Calculated properties

Rb₂BiAuCl₆ (P1) / r2SCAN+rVV10 / atomic volume 31.1 Å3/atom
Ru2P2Se (C2/m) / r2SCAN+rVV10 / atomic volume 15.5 Å3/atom
InSnSbSe (R3m) / r2SCAN+rVV10 / atomic volume 31.6 Å3/atom
Ti₂PtAu (Cmmm) / r2SCAN meta-GGA / atomic volume 15.8 Å3/atom
Ag₂ZnI₄ (P4̄2m) / r2SCAN meta-GGA / atomic volume 36.5 Å3/atom
Pr4Mn8GeSi3C4 (Pm) / r2SCAN meta-GGA / atomic volume 15.7 Å3/atom
Fe₂UI₈ (C2/m) / r2SCAN+U+rVV10 / atomic volume 40.2 Å3/atom
CuPO₃ (R3̄) / r2SCAN meta-GGA / atomic volume 15.3 Å3/atom
TlInCl4Br2 (P1) / SCAN+rVV10 / atomic volume 28.7 Å3/atom
Ag2CuAl9 (P-3m1) / HSE06 hybrid DFT / atomic volume 16.3 Å3/atom
Cs₃Ag₂Cl₂Br₃ (I4/mmm) / DFT-LDA / atomic volume 33.3 Å3/atom
Cs₂NaAlBr₅F (I4mm) / DFT (PBEsol) / atomic volume 29.0 Å3/atom